Simulation summary

According to PET-OMat-S (machine-learned potential), tetragonal Co2NiPt in I4/mmm has a cell volume V (Z = 2) of 97.30 Å³. According to r2SCAN, rhombohedral Ga3Al4 in R-3m has a cell volume V (hexagonal axes, 42 atoms) of 700.1 Å³ and a volume per atom of 16.67 Å³. According to PBEsol, TiCu2Zn in P4/mmm has a cell volume V (4 atoms) of 52.14 Å³ and a volume per atom of 13.04 Å³. According to PBEsol, trigonal AlGa2SbAs2 in P3m1 has a cell volume V of 148.3 Å³ and a number of formula units Z of 1.